Computed values

r2SCAN meta-GGA predicts that the fluorine-oxygen pair (F_O–O_i) in hafnium zirconate [Pc] (atomically ordered alloy) (remark: F_O–O_i(-1) has rearranged away from the named sites; the host may rearrange around F_O–O_i(-3)) has a charge-state transition level (-1/-3) referenced to the VBM of 4.43 eV. r2SCAN meta-GGA gives triclinic Ca3Cr3N5 [P-1] (for T = 600 K) a wavenumber below which modes carry 50% of the heat in a polycrystal with 100 nm grains of 64 1/cm and a wavenumber below which modes carry 90% of the heat in a polycrystal with 100 nm grains of 217 1/cm. r2SCAN meta-GGA predicts that alpha-zinc borate phosphate has a highest electromechanical coupling k² in the thickness-shear mode of 15.0 %, a maximum e31,f of a clamped film of 1.15 C/m2 and a largest piezoelectric energy harvesting (PEH) figure of merit of 15.1 GPa. the Boltzmann equation for a metal (r²SCAN, scaled by Ziman's formula, with PBEsol's spin-orbit correction) predicts that IrPt [R-3m] has a phonon-limited resistivity at 77 K from the Ziman formula (r2SCAN, including any spin-orbit correction) of 2.23 uOhm cm. r2SCAN meta-GGA gives cubic ScZrCoPt [F-43m] a Sc 3d projected DOS at the Fermi level (states/eV per Sc atom) of 0.53, a Zr 4d projected DOS at the Fermi level (states/eV per Zr atom) of 0.67, a Co 3d projected DOS at the Fermi level (states/eV per Co atom) of 0.25 and a Pt 5d projected DOS at the Fermi level (states/eV per Pt atom) of 0.29. r2SCAN meta-GGA predicts that monoclinic Zr3RuGa3 [C2/m] has a 4p-projected electron count per Ga site in the occupied bands of 2.4 and a barycentre of the filled part of the Ga 4p band referenced to the Fermi energy of -2.50 eV. r²SCAN+U predicts that orthorhombic Al2VO5 [Cmcm] has a hole effective density of states (Nv) at 300 K of 1.4e+20 per cm³, an E(VB) − E(VB−1) in the spin channel of the valence-band maximum of 0.04 eV and an energy spacing ΔE between the α- and β-spin valence-band tops of 1.56 eV. r2SCAN meta-GGA predicts that monoclinic Cu2CdSiTe2S2 [C2] has an average on-site harmonic force constant for copper of 57 N/m, an average on-site harmonic force constant for cadmium of 79 N/m, an average on-site harmonic force constant for silicon of 215 N/m, an average on-site harmonic force constant for tellurium of 132 N/m and an average on-site harmonic force constant for sulfur of 146 N/m. r2SCAN meta-GGA gives monoclinic Sc2W2Si2C [C2/m] a DOS at EF with SOC of 0.21 per eV per atom and a spin-orbit-corrected cohesive energy E_coh of 6.25 eV/atom. r2SCAN meta-GGA gives MgAg7Zn4 [P-1] a Vzz(Mg) of 0.43 ×10²¹ V/m², an EFG asymmetry (Mg) of 0.56, a Mg quadrupolar coupling constant CQ (absolute value) of 2.07 MHz and a highest-frequency Mg NQR line of 0.587 MHz. r²SCAN+rVV10 predicts that orthorhombic Fr2HfS3 [Cmcm] has a formation enthalpy of -1.74 eV/atom. r2SCAN meta-GGA gives monoclinic Na2AgPtO4 [P2/m] a 4d-projected electron count per Ag site in the occupied bands of 9.5, a centroid of the occupied Ag 4d PDOS (E_VBM = 0) of -3.90 eV, a 5d-projected electron count per Pt site in the occupied bands of 7.6, a centroid of the occupied Pt 5d PDOS (E_VBM = 0) of -4.22 eV, a 2p-projected electron count per O site in the occupied bands of 5.0 and a centroid of the occupied O 2p PDOS (E_VBM = 0) of -3.82 eV.